First-principles data

## Pb4TiO6 [Cc]
r2SCAN+rVV10 results
energy of formation: -1.8 eV/atom

## Sr4Zn2SbAsBi2 [Cm]
r2SCAN+D3(BJ)-ATM results
energy of formation: -1.0 eV/atom

## Pd12SiBi3 [P4/mmm]
r2SCAN meta-GGA results
energy of formation: -0.2 eV/atom

## Cs2RbTl3Cl6 [C2/m]
r2SCAN+rVV10 results
energy of formation: -1.7 eV/atom

## Ce2Hf2O5Se2 [I4/mmm]
r2SCAN meta-GGA results
energy of formation: -3.3 eV/atom

## Li2CuSiO4 [I-42m]
r2SCAN meta-GGA results
energy of formation: -2.2 eV/atom

## Mg3Al2N4 [C2/c]
HSE06 hybrid DFT results
energy of formation: -1.0 eV/atom

## SrMn3Cr4O12 [Im-3]
r2SCAN+U results
energy of formation: -2.3 eV/atom